DFT results

DFT (r2SCAN) run on NaAuO2 [I41/amd] finished: magnetic moment per formula unit = 0.00 μB
r²SCAN+D4 run on RhGe₁₆F₃₁ [P1] finished: magnetic moment = 0.00 μB/formula unit
DFT (r2SCAN) run on BaMgAs₂O₇ [P1̄] finished: total magnetic moment per formula unit = 0.00 μB
optB86b-vdW+SOC run on CeAl2Ge2 [P-3m1] (remark: other calculations of this phase find no net moment) finished: magnetic moment = 0.87 μB/formula unit
DFT (r2SCAN) run on CsScS₂ [I4̄2d] finished: total spin moment = 0.00 μB/formula unit
DFT (r2SCAN) run on pyrite-type RuS₂ [Pa3̄] finished: magnetic moment = 0.00 μB/formula unit
DFT (r2SCAN) run on Fe₂PtGa [F4̄3m] finished: magnetic moment per formula unit = 5.57 μB
DFT (r2SCAN) run on Tc8Co [I4/mmm] finished: magnetic moment per formula unit = 0.00 μB
r²SCAN+rVV10 run on KLi₂PS₄ [I4̄2m] finished: magnetic moment per formula unit = 0.00 μB
DFT (r2SCAN) run on Ti₂CrN [R3m] (remark: another spin order may be lower) finished: magnetic moment = 2.66 μB per formula unit
DFT (r2SCAN) run on TiNbS₃ [P3m1] (remark: the magnetic order is undecided) finished: total spin moment = 0.00 μB per formula unit
hybrid DFT (HSE06) run on Zr₃Nb₂Cr₃N₈ [Pm] (remark: another spin order may be lower) finished: net magnetic moment = 7.01 μB per formula unit
r²SCAN+rVV10 run on KAsBr₄ [Pnna] finished: total magnetic moment per formula unit = 0.00 μB
r²SCAN+rVV10 run on SrLa₂Te₃ [P3̄m1] finished: total magnetic moment = 0.00 μB per formula unit
r²SCAN+rVV10 run on Cs₂HgS₂ [Pbam] finished: total magnetic moment per formula unit = 0.00 μB
DFT (LDA) run on MoOCl2 [C2/m] finished: total magnetic moment = 0.00 μB/formula unit
DFT (r2SCAN) run on BaCaLu₂F₁₀ [I4/mmm] finished: magnetic moment per formula unit = 0.00 μB
MS2 run on Ni₂RuGe [Fm3̄m] (remark: doubtful; another spin order may be lower) finished: magnetic moment = 0.70 μB/formula unit
r²SCAN+rVV10 run on Cs₃MnCl₅ [I4/mcm] finished: net magnetic moment = 0.00 μB/formula unit
DFT (PBEsol) run on Ba4ZrRu3O12 [R-3m] (remark: other calculations of this phase find no net moment) finished: magnetic moment = 3.16 μB per formula unit
LAK run on HfVO₄ [P2₁/c] finished: net magnetic moment = 1.00 μB per formula unit
PBE+U run on TlFeSe₂O₈ [P321] finished: net moment m per formula unit = 5.00 μ_B
MS2 run on MoHfFeAl [P4mm] (remark: another spin order may be lower) finished: total magnetic moment = 1.43 μB per formula unit
DFT (r2SCAN) run on Fe₅Rh₆Zn [Immm] finished: total magnetic moment = 22.66 μB/formula unit